1. Ag, at T = 300 K: DFT (r2SCAN) cutoff frequency for 50% of the phonon heat transport 82 cm-1, cutoff frequency for 90% of the phonon heat transport 121 cm-1